Computed values

We ran BSE on r2SCAN on Cd3(AsO4)2 (P21/c) and found that its linear dichroism in O K-edge XAS is 2.19 Mb.
When ZnCa4 (I4/mmm) is calculated with DFT-r2SCAN, the atomic volume is 35.2 A^3/atom.